| Crystal | Symmetry | Functional | Result |
|---|---|---|---|
| SrPt(PO4)2 | C2/c | r2SCAN meta-GGA | energy above hull 0.0 meV/atom; cohesive energy 5.29 eV/atom; density 5.11 g/cm³; formation energy with spin-orbit coupling -2.221 eV/atom |
| LiCd3PS6 | Cc | r2SCAN meta-GGA | energy above hull 0.0 meV/atom; cohesive energy 3.13 eV/atom; density 3.78 g/cm³ |